Calculated properties

compound & symmetry & functional & result \\
\hline
CrNb₆As₄ & C2/m & PBE & unit cell volume 750.2 Å³; number of atoms in the cell 44 \\
ZnZrTi₂ & P4mm & vdW-DF3-opt2 & unit cell volume 70.00 Å³; number of formula units Z 1 \\
Fe₂Rb₆O₅ & Cm & PBEsol & volume of the conventional unit cell (26 atoms) 565.6 Å³; volume per atom 21.75 Å³ \\
Cr₄LuC₄ & I4/m & SevenNet-0 (machine-learned potential) & unit cell volume 188.1 Å³; number of formula units Z 2 \\